hexagonal ScPdSn (P-62m) was studied in DFT (r2SCAN), where its unit cell volume (9 atoms) equals 174.9 Å³.
triclinic SrCaIn2Al2TeSe7 (P1) was studied in hybrid DFT (HSE06), where its cell volume equals 403.8 Å³ and its number of formula units Z equals 1.
Within PET-MAD-S 1.6 (machine-learned potential), K2Ag4BiAs (Pmm2) is found to have a unit cell volume of 222.8 Å³ and a number of formula units Z of 1.
monoclinic Al3BNP3 (Cm) was studied in DFT (r2SCAN), where its unit-cell volume (16 atoms) equals 249.3 Å³ and its volume per atom equals 15.58 Å³.